First-principles data

## Mg3(BO3)2 [Pnnm], F on O's site, site 8h at 0.2 0.7 0.36
r2SCAN with HSE06 band edges results
E(1+/1-) - E_VBM: 4.95 eV
E_CBM - E(1+/1-): 2.31 eV

## Zr2Al [Cmcm]
r2SCAN-L results
remark: doubtful: it includes the strain energy of another functional's geometry
heat of formation: -0.30 eV per atom

## F6 Li2 Pd1 [P42/mnm]
r2SCAN meta-GGA results
linear strain along a (%) per 1% increase in volume: 0.35
percent change in lattice parameter c per 1% change in volume: 0.31

## Al1 Co1 Cu2 [R3m]
DFT (PBEsol) results
magnetic moment: 0.25 Bohr magnetons per atom

## Au(111) deposited on SiC(110) [F-43m]
r2SCAN+rVV10 results
shortest distance across the interface: 2.18 Å
interface dipole potential step ΔV: 0.22 eV

## Rb2CdSnS4 [I-42m]
HSEsol, of the electrons alone, at long wavelengths results
optical birefringence: 0.250
refraction index: 2.085

## B6 Ba6 O18 Sr1 Zr1 [R-3], Zr-site Nb
r2SCAN with HSE06 band edges results
remark: further charges may be stable
E(0/1-) - E_VBM: 4.17 eV
E_CBM - E(0/1-): 1.71 eV

## As1 Cs2 Cu3 K1 P1 [R3m]
r2SCAN meta-GGA results
remark: doubtful
electron band mass: 0.75 m₀

## Al1 In1 Mg5 [P4/mmm]
r2SCAN meta-GGA results
Bader partial charge averaged over Mg sites: 1.08 e
Bader partial charge averaged over In sites: -2.40 e
Bader partial charge averaged over Al sites: -3.00 e

## Bi1 F7 Ga2 O1 [Imm2]
r2SCAN shifted to the HSE06 gap+SOC results
threshold energy for direct absorption of 1 per micrometer: 5.38 eV
calculated E_onset − E_g: 0.09 eV
threshold energy for direct absorption of 10 per micrometer: 5.43 eV
α at 589 nm (direct transitions only): 0.00 per μm
ideal PCE at 0.5 μm absorber thickness (direct transitions only): 0.0 %

## Ca2LuNbO6 [P21/c], at 300 K
r2SCAN meta-GGA results
lattice thermal conductivity along the a axis: 3.0 W/(m·K)
lattice thermal conductivity κ_l in the b direction: 3.0 W/(m·K)
c-axis lattice thermal conductivity: 3.1 W/(m·K)

## Al1 Pt6 Y1 [P4/mmm]
r2SCAN meta-GGA results
heat of formation: -0.88 eV per atom